First-principles data

When TaSi3C4 (P3m1) is calculated with SevenNet-0 (machine-learned potential), the volume of the unit cell (8 atoms) is 90.45 Å³.